Simulation summary

[r2SCAN] (11-20) trigonal RhBaTeO6 surface in P312, 7.8 Å thick film: average nearest-neighbor distance = 1.969 angstrom, film thickness t from the outermost nuclear positions = 7.307 angstrom, closest atom–atom distance = 1.797 angstrom
[rVV10] monoclinic Sb2O3 in P2_1/c, -3.6% biaxial (010) strain at constant perpendicular cell length: average nearest-neighbor distance = 2.059 angstrom, minimum first-shell coordination distance d_min of O = 2.054 angstrom, distance from oxygen to the furthest atom in its first coordination sphere = 2.441 angstrom